{"compound": "Pu4PS3", "space_group": "I4/mmm", "method": "DFT (r2SCAN)", "unit cell volume [Å³]": 365.3, "number of formula units Z": 2}
{"compound": "Ni4GaSn2Sb", "space_group": "I4/mmm, tetragonal", "method": "hybrid DFT (HSE06)", "unit cell volume [Å³]": 270.1, "number of atoms in the cell": 16, "volume per atom [Å³]": 16.88}